MnLiS2 (No. 12) was studied in r2SCAN, where its volume of the unit cell equals 129.4 Å³ and its number of atoms in the cell equals 8. Within r2SCAN, Pd4Mg3Sb (No. 12) is found to have a volume of the unit cell of 261.5 Å³ and a number of formula units Z of 2. HfZrTiS6 (Cm) was studied in r2SCAN+D3(BJ), where its cell volume V (Z = 2) equals 384.5 Å³ and its volume per atom equals 21.36 Å³. Within GFN1-xTB (tight binding), W3VS8 (Imm2) is found to have a unit cell volume of 396.7 Å³ and a number of formula units Z of 2. CdCu2SiO4 (No. 164) was studied in SevenNet-0 (machine-learned potential), where its unit cell volume equals 97.12 Å³ and its number of formula units Z equals 1. Within r2SCAN, YNa3O3 (No. 221) is found to have a volume of the unit cell (Z = 1) of 100.3 Å³ and a volume per atom of 14.33 Å³. Within HSE06, SnPtNb6 (No. 200) is found to have a conventional cell volume of 141.5 Å³ and a number of atoms in the cell of 8. delafossite palladium cobaltate (No. 166) was studied in optB88-vdW, where its unit cell volume (hexagonal axes) equals 125.8 Å³, its number of formula units Z equals 3 and its volume per atom equals 10.48 Å³. Within r2SCAN+U, Sn2MnO6 (No. 136) is found to have a unit cell volume (Z = 2) of 200.5 Å³. ZrVGe (I4/mmm) was studied in r2SCAN, where its cell volume V equals 205.6 Å³ and its number of atoms in the cell equals 12. Within PBEsol, Ag4SrGe3 (No. 123) is found to have a cell volume (Z = 1) of 160.7 Å³ and a volume per atom of 20.09 Å³. Within PBEsol, ZnMgO2 (No. 6) is found to have a volume of the conventional unit cell of 142.4 Å³ and a number of formula units Z of 3.